First-principles data

crystal; space group; theory; result
V2Fe4O9; P21/c; PBE+U; volume of the unit cell (Z = 2) 350.4 Å³
LaPbCsF6; P3; PBE0; "volume of the unit cell 157.2 Å³; number of atoms in the cell 9"